DFT results

| formula | space group | case | method | mean electron effective mass [electron masses] | observed |
|---|---|---|---|---|---|
| Ca<sub>2</sub>MnO<sub>3</sub> | #71 | [010] axis strained uniaxially by +3.6% | r2SCAN+rVV10 | 1.03 | - |
| NaLaPo2 | R-3m | - | r2SCAN+rVV10 | 0.51 | - |
| ZnAlAsSe | #160 | - | r2SCAN+rVV10, without spin-orbit coupling, over all directions | 0.15 | - |
| chalcopyrite MgGeAs<sub>2</sub> | - | - | HSE06 hybrid DFT | 0.10 | - |
| ScAlWO6 | P-31c | - | r2SCAN meta-GGA | 1.40 | - |
| Pt<sub>3</sub>IrO<sub>8</sub> | #186 | - | r2SCAN meta-GGA | 15.00 | - |
| Cs<sub>2</sub>TlCl<sub>5</sub> | #62 | - | r2SCAN+rVV10 | 0.93 | - |
| C<sub>14</sub>H<sub>8</sub>MnN<sub>8</sub> | #15 | - | r2SCAN+rVV10 | 6.30 | - |
| LaKSeTe | #160 | - | BLYP | 0.87 | - |
| ordered AgAl<sub>0.5</sub>Ga<sub>0.5</sub>Te<sub>2</sub> | #82 | - | PBEsol+D3 | 0.08 | - |
| Tl2NbSCl5 | I4mm | - | BLYP | 1.87 | - |
| Kr | #225 | at a pressure of 2 GPa | LDA+SOC | 0.40 | Kr (solid, Fm-3m) at ambient pressure: electron mass = 0.5 m_e (from Wannier series of methyl iodide impurity, impurity absorption spectra) |
| CsAgF5 | Immm | - | r2SCAN meta-GGA | 0.15 | - |
| TaNb2VO10 | Cm | at 8 GPa | DFT (PBEsol) | 0.63 | - |
| Li2CdGeS4 | Fmm2 | - | BLYP+D3 | 0.25 | - |
| RaSrSTe | #160 | using the BaSrSTe cell parameters | HSE06 hybrid DFT | 0.39 | - |
| Ba<sub>4</sub>AcIr<sub>3</sub>O<sub>12</sub> | #12 | - | r2SCAN meta-GGA | 3.60 | - |
| K5AuI4 | C2/m | - | r2SCAN meta-GGA | 0.94 | - |
| Ba2FeScO6 | Fm-3m | - | r2SCAN+U | 4.10 | - |
| ordered Rb<sub>3</sub>OCl<sub>0.5</sub>Br<sub>0.5</sub> | #65 | - | DFT (PBEsol) | 0.33 | - |
| C<sub>7</sub>H<sub>10</sub>O<sub>5</sub> | #4 | at a pressure of 6 GPa | r2SCAN+D3(BJ) | 4.33 | - |
| Cs3NbTe2S2 | Fmm2 | - | r2SCAN+rVV10 | 1.10 | - |
| CuNbO3 | P21/c | - | r2SCAN meta-GGA | 1.26 | - |
| ordered WTe<sub>1.5</sub>Se<sub>0.5</sub> | #8 | - | rVV10 | 0.51 | - |